DFT results

Within HSE06+D3(BJ), AgHSe in Aem2, #39 (+3% (100) biaxial strain, out-of-plane dimension fixed) (remark: doubtful: it relaxed to a cell whose proportions differ from the given one's by over 8%) is found to have a computed smallest direct gap of 2.784 eV, an energy relative to the unstrained cell of 3.510 meV/atom and a mean in-plane stress, positive in tension of 0.863 GPa. CaAgRhH6 in F-43m, #216 (uniaxial [001] strain of -1.5%) was studied in hybrid DFT (HSE06), where its computed smallest direct gap equals 4.638 eV. Within DFT (LDA), Sc2Te3 in Fmm2 is found to have a computed smallest direct gap of 0.900 eV. CH3Cl in Cmc2_1, #36 (6 GPa) was studied in r²SCAN0, where its computed smallest direct gap equals 8.624 eV.